Calculated properties

At the r²SCAN level, tetragonal FeBiO4 (space group I41md) (remark: doubtful: a missing or small moment may come from starting with too little spin, or none) shows a heat of formation of -1.2 eV per atom.

According to HSE06+D3, trigonal Mg2In2TeS4 (space group P-3m1) has a heat of formation of -1.0 eV per atom.

According to r²SCAN, hexagonal SrMg3Au2 (space group P6/mmm) has a heat of formation of -0.6 eV per atom.

According to r²SCAN, monoclinic CaCdVO3Te (space group P21/m) has a heat of formation of -2.2 eV per atom.

According to SevenNet-0 (machine-learned potential), hexagonal CaMoB4 (space group P6/mmm) has a heat of formation of -0.4 eV per atom.

According to HSE, rhombohedral CoPtBr6 (space group R-3) has a heat of formation of -0.5 eV per atom.

At the r²SCAN level, Zn3As2 (space group P42/nmc) shows a heat of formation of -0.2 eV per atom. In experiments on Zn3As2 (P42/nmc), the formation enthalpy is -136 kJ/mol.

At the r²SCAN level, OsIr2ZnGa2Ge2 (space group P-4n2) shows a heat of formation of -0.3 eV per atom.

According to GGA-PBEsol, orthorhombic ordered Ga0.25Al0.75P0.75Sb0.25 (space group Pmm2) has a heat of formation of -0.4 eV per atom.

At the r²SCAN+U level, orthorhombic LaCo2F7 (space group Pnma) shows a heat of formation of -3.2 eV per atom.

At the GAM level, orthorhombic Hf4Co2NiIr (space group Pmm2) (remark: doubtful: it includes the strain energy of another functional's geometry) shows a heat of formation of -0.3 eV per atom.

At the r²SCAN level, orthorhombic Ti2W2Co2CuPt (space group Fmmm) shows a heat of formation of -0.1 eV per atom.